Cd2Sn2As3Sb (P1) by SOGGA11 -> unit cell volume (8 atoms) 232.3 Å³
Ti<sub>2</sub>Pt<sub>2</sub>In (P4<sub>2</sub>/mnm, tetragonal) by r2SCAN -> unit cell volume (Z = 4) 342.0 Å³
Cu<sub>2</sub>PS<sub>5</sub> (P1, triclinic) by r²SCAN+rVV10 -> unit cell volume (8 atoms) 161.0 Å³
GaInO<sub>3</sub> (R-3c, rhombohedral) by PBE -> unit cell volume (hexagonal axes, Z = 6) 336.1 Å³
LaZn<sub>2</sub>AlAs (P4/nmm, tetragonal) by PET-OMat-S (machine-learned potential) -> unit cell volume 207.4 Å³, number of formula units Z 2
MnRh<sub>2</sub>P (Fm-3m, cubic) by r2SCAN -> unit cell volume (Z = 4) 214.1 Å³
PtS2 (P21/c) by vdW-DF3-opt2 -> unit cell volume (Z = 2) 116.0 Å³
RuNiCu (P3m1) by PBE -> unit cell volume (3 atoms) 37.29 Å³
orthorhombic perovskite neodymium indate by r2SCAN -> unit cell volume 273.8 Å³, number of formula units Z 4
gamma-germanium monoselenide (P6<sub>3</sub>mc, hexagonal) by rev-vdW-DF2 -> unit cell volume (8 atoms) 192.3 Å³, volume per atom 24.04 Å³
Ta<sub>4</sub>Co<sub>3</sub> (P6/mmm, hexagonal) by WC -> unit cell volume (Z = 1) 99.21 Å³
TaMoS<sub>2</sub>Te<sub>2</sub> (P3m1, trigonal) by rev-vdW-DF2 -> unit cell volume (Z = 2) 261.9 Å³, volume per atom 21.82 Å³